formula & space group & functional & heat capacity at 50 K and constant volume [J/(mol K)] & heat capacity at 100 K and constant volume [J/(mol K)] & heat capacity at 200 K and constant volume [J/(mol K)] & heat capacity at 298 K and constant volume [J/(mol K)] & heat capacity at 600 K and constant volume [J/(mol K)] & heat capacity at 1000 K and constant volume [J/(mol K)] \\
\hline
cesium diiodobromide (CsI2Br) & Pnma & r2SCAN+rVV10 & 70.8 & 90.0 & 97.2 & 98.4 & 99.6 & 99.6 \\
HfGeSe & P4/nmm & DFT-r2SCAN & 20.1 & 49.2 & 66.9 & 71.1 & 73.8 & 74.4 \\
TaMn2S6 & C2/m & r2SCAN+rVV10 & 42.3 & 104.4 & 176.4 & 199.8 & 217.8 & 222.3 \\
La2YScS6 & P21/c & DFT-r2SCAN & 64 & 144 & 211 & 230 & 244 & 248 \\
clinopyroxene NaGe2VO6 & - & r2SCAN+U & 23 & 74 & 145 & 183 & 227 & 241 \\
AlLiB14 & Imma & DFT-r2SCAN & 8 & 34 & 112 & 194 & 322 & 368 \\
AuFrSiS3 & C2/m & r2SCAN+rVV10 & 57.6 & 85.8 & 117.0 & 131.4 & 144.6 & 147.6 \\
Cs6OCl4 & R-3c & r2SCAN+rVV10 & 168 & 232 & 262 & 268 & 273 & 274 \\